DFT results

LaAg2Al5 (Immm) was studied in r2SCAN, where its real permittivity ε′ at 633 nm equals 1.0 and its ε″(633 nm) equals 34. Within r2SCAN, Zn2CuCa (R3m, #160) is found to have a real permittivity ε′ at 633 nm of -8.8 and an ε″(633 nm) of 6.5. Within r2SCAN, CuCaBaGe3 (Fmmm, #69) is found to have a real permittivity ε′ at 633 nm of 8.5 and an ε″(633 nm) of 19. Within r²SCAN+rVV10, RhPtTe3 (R-3m, #166) is found to have a real permittivity ε′ at 633 nm of -1.3 and an ε″(633 nm) of 19. PdLaBaSe3 (Cmcm, #63) was studied in r²SCAN+rVV10, where its real permittivity ε′ at 633 nm equals 6.2 and its ε″(633 nm) equals 2.2. Within r2SCAN, Sn2Ni9Ti (P4/mmm, #123) is found to have a real permittivity ε′ at 633 nm of -8.6 and an ε″(633 nm) of 26. Ru2YSiP (I4mm, #107) was studied in r2SCAN, where its real permittivity ε′ at 633 nm equals 5.6 and its ε″(633 nm) equals 12. GaAgLa (C2/m, #12) was studied in r2SCAN, where its real permittivity ε′ at 633 nm equals -1.9 and its ε″(633 nm) equals 20. IrVNb2 (P42/mmc, #131) was studied in r2SCAN, where its real permittivity ε′ at 633 nm equals -4.7 and its ε″(633 nm) equals 38. MoPa2Si2 (P4/mbm, #127) was studied in r2SCAN, where its real permittivity ε′ at 633 nm equals -0.78 and its ε″(633 nm) equals 26. CsCl-type ZnLa was studied in r2SCAN, where its real permittivity ε′ at 633 nm equals -3.4 and its ε″(633 nm) equals 21. Sn3Au4Ag2 (C2/m, #12) was studied in r2SCAN, where its real permittivity ε′ at 633 nm equals -14 and its ε″(633 nm) equals 19.